DFT results

crystal, space group, system, functional, remark, result
MgY3C, Pm-3m, on the lattice of MgY3O, MACE-MPA-0 (machine-learned potential), -, lowest zone-center optical phonon frequency (negative if imaginary) 99.28 cm^-1
ZrSn2S3Se3, P3m1, -, rVV10, -, lowest zone-center optical phonon frequency (negative if imaginary) 21.61 cm^-1
MgZrNi2, Fm-3m, +0.75% shear strain between [001] and [110], HSE06, -, lowest zone-center optical phonon frequency (negative if imaginary) 103.6 cm^-1
HfCo2Ga, Fm-3m, uniaxially strained by -3% along [111], HSE06, doubtful, lowest zone-center optical phonon frequency (negative if imaginary) 163.0 cm^-1
LuTaN2O, Pmc21, -, PBEsol, -, lowest zone-center optical phonon frequency (negative if imaginary) 73.22 cm^-1; mean high-frequency relative permittivity 8.781; mean long-wavelength refractive index 2.963
Sr2MgS3, P-3m1, -, PBEsol, -, lowest zone-center optical phonon frequency (negative if imaginary) 91.04 cm^-1; mean high-frequency relative permittivity 5.232; mean long-wavelength refractive index 2.287; birefringence (n_e − n_o) 0.009
VMn2, I4/mmm, -, HSE12+SOC, -, lowest zone-center optical phonon frequency (negative if imaginary) 214.3 cm^-1
BeO2, Pa-3, +2% biaxial (001) strain at constant perpendicular cell length, r2SCAN+D3(BJ)-ATM, -, lowest zone-center optical phonon frequency (negative if imaginary) 257.1 cm^-1; mean high-frequency relative permittivity 3.512; mean long-wavelength refractive index 1.874